Simulation summary

At the DFT-r2SCAN level, tetragonal BiPd₂Sc₅ (I4/mcm) shows a volume-normalized absorption cross section of a small nanosphere in water (400–700 nm) of 18 μm²/μm³ and a volume-normalized absorption cross section of a small nanosphere in water (700–1350 nm) of 6.8 μm²/μm³.

According to r2SCAN+rVV10, monoclinic Ac₂HfRb₂S₆ (C2/m) has a distance to the convex hull of 73 meV/atom, an E_coh of 5.17 eV per atom, a density of 4.71 g/cc and a formation energy with SOC of -2.037 eV per atom.

According to r2SCAN+rVV10 with HSE06 band edges, Br on S's site in PtS2 (R-3m) (in the growth that favours it most) has a charge-state +1 formation energy (E_F at the VB maximum) of 0.52 eV, a charge-state 0 formation energy (E_F at the VB maximum) of 1.86 eV, a charge-state -1 formation energy (E_F at the VB maximum) of 3.71 eV, a charge-state -2 formation energy (E_F at the VB maximum) of 5.93 eV and a charge-state -3 formation energy (E_F at the VB maximum) of 8.35 eV.

According to r2SCAN+rVV10, triclinic P₂PdRb₄Se₈ (P1̄) has a hole mass m_h at 5° off the b-axis of 1.4 m_0, a m_h at 7° to the (001) plane normal of 2.2 m_0 and an effective hole mass along a direction tilted 7° from the normal to the b–c plane of 17 m_0.